Compound & Space group & Method & Isochoric heat capacity (50 K) [J/(mol K)] & Isochoric heat capacity (100 K) [J/(mol K)] & Isochoric heat capacity (200 K) [J/(mol K)] & Isochoric heat capacity (298 K) [J/(mol K)] & Isochoric heat capacity (600 K) [J/(mol K)] & Isochoric heat capacity (1000 K) [J/(mol K)] \\
\hline
BeP2O6 & P21/c & r2SCAN meta-GGA & 17.1 & 44.1 & 93.6 & 128.7 & 184.5 & 207.9 \\